formula  space group  system  theory  remark  result
YSeS  No. 71  -  HSE06 + SOC  -  intrinsic S at 600 K -776 μV K⁻¹; intrinsic S at 900 K -549 μV K⁻¹
LaMg3Bi3  R-3  Li on Mg's site  DFT-HSE06  -  (0/−) thermodynamic transition level above the valence band edge 0.01 eV; (0/−) thermodynamic transition level below the conduction band edge 1.03 eV
CaCr6Ge6  No. 38  -  DFT-r2SCAN  metallic, and in good metals electrons carry most of the heat  Pugh ratio (K/G) 1.09; longitudinal wave speed cL 5.48 km/s; transverse elastic wave velocity vt 3.52 km/s; average sound velocity 3.86 km/s; θD 456 K; κL,min 1.1 W/m·K
CaSnB  No. 187  -  DFT-r2SCAN  -  ρλ product along the least favorable axis 23.3 ×10⁻¹⁶ Ω m²
Ti6C2O3N  No. 12  -  DFT-r2SCAN  -  2p orbital population per N atom (occupied states) 4.2; band center ε_2p − EF of occupied N states -5.76 eV
Si7Se12S2  No. 5  -  DFT-HSE06  -  E_f -0.56 eV/atom
CaLa6Se8  Fm-3m  -  r2SCAN+rVV10  -  average QTAIM charge of Ca 1.47 e; average QTAIM charge of La 1.65 e; average QTAIM charge of Se -1.42 e
Pd3CuAu2  No. 65  -  DFT-r2SCAN  -  lightness (L*) 81; a* value 1; CIELAB b* 7; chroma C* 7